Computed values

r2SCAN+rVV10 run on InGaBi (P21/m) finished: unscreened Drude plasma frequency ħω_p = 6.95 eV, lowest unscreened intraband plasma energy over electric-field directions = 6.53 eV, lowest plasmon frequency = 12.76 eV, −ε1/ε2 at 633 nm = 0.77, solar absorptivity of the opaque material = 20 %, light transmittance τv of a 10 nm layer = 11 %